Calculated properties

formula; symmetry; method; remark; mixing enthalpy with respect to Fm-3m KCl and Fm-3m KH [meV/atom]
K4HCl3; No. 221; r²SCAN; doubtful: it includes the strain energy of another functional's geometry; 20.26